First-principles data

Formula  Symmetry  Theory  Result
TeIBr  P2_1/m  PET-MAD, harmonic (on a structure that the potential relaxed and DFT didn't)  minimum optical mode frequency at Γ from a machine-learning force field (MLFF, imaginary modes negative) -28 cm⁻¹; highest zone-centre mode wavenumber from an ML force field neglecting LO/TO splitting 195 cm⁻¹; phonon ω_min over cell-doubling q (ML potential, < 0 if imaginary) -36 cm⁻¹; most negative phonon frequency (MLIP, 0 if no imaginary modes) -36 cm⁻¹; highest phonon wavenumber calculated with a machine-learning force field 198 cm⁻¹
KTl2CrCl6  R-3  DFT (r2SCAN)  mass per unit volume 4.14 g/cm3; E_coh 3.18 eV atom⁻¹
IrRh4Al5  P4/m  DFT (PBEsol)  length of lattice vector a 6.658 angstrom; c-axis lattice parameter 2.973 angstrom
ZnBeGeS4  I-4  hybrid DFT (HSE06)  net spin moment 0.0 μB per atom